Simulation summary

Mn2PtZn (F-43m, No. 216) by r2SCAN → 3d orbital population per Mn atom (occupied states) 5.6, occupied Mn 3d band centre relative to E_F -3.41 eV, 5d orbital population per Pt atom (occupied states) 9.2, occupied Pt 5d band centre relative to E_F -3.74 eV, 3d orbital population per Zn atom (occupied states) 10, occupied Zn 3d band centre relative to E_F -7.51 eV
Si, migration of the S interstitial, q = 0 by HSE06 → E_m (3D) 1.62 eV
Ca3SnH2 (Cmcm, No. 63) by r²SCAN with spin–orbit coupling (remark: The undoped crystal's own electrons and holes change the coefficient by 10 μV/K or more up to 10¹⁹ per cm³ at 600 K and up to 10²⁰ at 900 K, and the second set's often at heavier doping and lower temperature too. Those values, of which some even have their sign reversed, hang on the gap, and on giving electrons and holes the same relaxation time. r2SCAN usually makes a gap too narrow. HSE06 gives these bands a gap of 0.51 eV) → intrinsic a-axis conductivity normalised by the relaxation time τ at 300 K 0.0017 ×10¹⁸ per Ω m s, intrinsic a-axis conductivity normalised by the relaxation time τ at 600 K 0.13 ×10¹⁸ per Ω m s, intrinsic a-axis conductivity normalised by the relaxation time τ at 900 K 0.64 ×10¹⁸ per Ω m s, conductivity-to-relaxation-time ratio (undoped, b direction, 300 K) 0.00063 ×10¹⁸ per Ω m s, conductivity-to-relaxation-time ratio (undoped, b direction, 600 K) 0.066 ×10¹⁸ per Ω m s, conductivity-to-relaxation-time ratio (undoped, b direction, 900 K) 0.46 ×10¹⁸ per Ω m s
SrPt3Al2 (P6/mmm, No. 191) by r2SCAN → calculated E_g^SOC 0.00 eV
RbIF4 (C2/c, No. 15) by r2SCAN → abs(C_Q) for I 3682 MHz, maximum iodine nuclear quadrupole resonance (NQR) frequency 1104 MHz
Sr2TiPd4Sb3 (P-4m2, No. 115) by r²SCAN with spin–orbit coupling → Ti orbital moment for magnetization along the c axis -0.015 μB, orbital moment per Ti atom (M ∥ a) -0.018 μB
BeP2 (C2/c, No. 15), at 600 kelvin by r2SCAN → ω at 50% κ_ph accumulation 106 cm-1, ω at 90% κ_ph accumulation 215 cm-1
β-Ga2O3, S at the O position adjacent to the H interstitial by HSE06 (remark: S_O–H_i(+5) may not be converged; the host may rearrange around S_O–H_i(+5); S_O(+4) may not be converged; the host may rearrange around S_O(+4)) → E_b (S_O^{••••} + H_i^{•} -> (S_O–H_i)^{•••••}, energy released on pairing) -1.00 eV